DFT results

Q: What does r²SCAN give for Al3AgNiRh (Amm2)?
A: The unit cell volume is 163.4 Å³ and the number of formula units Z is 2.

Task: estimate the PW91 result for MgGeN2 (P3m1).
Answer: unit cell volume 50.42 Å³ and number of atoms in the cell 4